Simulation summary

Q: What does r2SCAN give for Ba<sub>8</sub>Sb (I4/mmm, No. 139)?
A: The states at Fermi level with spin-orbit coupling is 0.75 per eV per atom.

Q: What does r2SCAN give for SnIr<sub>2</sub>Mg<sub>2</sub> (C2/c, No. 15)?
A: The states at Fermi level with spin-orbit coupling is 0.18 per eV per atom.

Q: What does r2SCAN give for Pt<sub>3</sub>LaSb (I4mm, No. 107)?
A: The states at Fermi level with spin-orbit coupling is 0.48 per eV per atom.

Q: What does r2SCAN give for NbInBiO<sub>6</sub> (P4<sub>2</sub>nm, No. 102)?
A: The states at Fermi level with spin-orbit coupling is 0.18 per eV per atom.

Task: estimate the r2SCAN result for NiInSn (F-43m).
Answer: states at Fermi level with spin-orbit coupling 0.34 per eV per atom

Q: What does r2SCAN give for SnAl<sub>2</sub>Y<sub>5</sub> (I4/mcm, No. 140)?
A: The states at Fermi level with spin-orbit coupling is 0.62 per eV per atom.

Q: What does r2SCAN give for Mo<sub>5</sub>W<sub>4</sub>Zr (P4/mmm, No. 123)?
A: The states at Fermi level with spin-orbit coupling is 0.45 per eV per atom.

Task: estimate the r2SCAN result for Hf<sub>3</sub>Sc<sub>13</sub> (Amm2, No. 38).
Answer: states at Fermi level with spin-orbit coupling 0.82 per eV per atom and cohesive energy with spin-orbit coupling 4.38 eV/atom